Simulation summary

| formula | space group | theory | mean linear thermal expansion at 300 K in the full quasi-harmonic approximation by r2SCAN [10⁻⁶/K] | share of the positive part of the expansion at 300 K that modes with a negative Grüneisen parameter cancel, by r2SCAN [%] |
|---|---|---|---|---|
| MgCu9Sn2 | No. 115 | r²SCAN | 23.1 | 0.00 |